## Ba1 N8 O1 Si6 (Imm2, No. 44), at a pressure of 9 GPa
DFT (PBEsol) results
volume: 11.4 Å³/atom